Calculated properties

1. zinc-blende MgTe: HSE06 hybrid DFT unit cell volume 270.3 Å³, number of formula units Z 4, volume per atom 33.79 Å³
2. Pd3Mn3P2 (P-62m): r2SCAN meta-GGA unit cell volume 118.0 Å³, number of formula units Z 1
3. Mn2LiH4 (Fd-3m): r2SCAN meta-GGA unit cell volume 434.6 Å³, number of formula units Z 8
4. Ni4LaSb12 (Im-3): r2SCAN meta-GGA unit cell volume (34 atoms) 799.3 Å³
5. ZnSrO2 (Pnma): r2SCAN meta-GGA unit cell volume (Z = 4) 220.2 Å³
6. PtRhSc2 (Fm-3m): r2SCAN meta-GGA unit cell volume 274.1 Å³, number of formula units Z 4, volume per atom 17.13 Å³
7. zinc-blende GaAs (F-43m): GGA-PBE unit cell volume 189.8 Å³, number of formula units Z 4, volume per atom 23.73 Å³
8. Al3Ga4Sb3As4 (Imm2): r2SCAN meta-GGA unit cell volume 711.6 Å³, number of formula units Z 2
9. NbBaO2N (P4/mmm): r²SCAN+rVV10 unit cell volume (Z = 1) 68.95 Å³
10. NaCl-type RbH: PET-MAD-S 1.6+D3(BJ) (machine-learned potential) unit cell volume (Z = 4) 207.6 Å³, volume per atom 25.95 Å³
11. GaRh2Mg3Y3 (P-62m): r2SCAN meta-GGA unit cell volume 190.7 Å³, number of formula units Z 1
12. C10H14O4Pt (P-1): rVV10 unit cell volume 265.6 Å³, number of atoms in the cell 29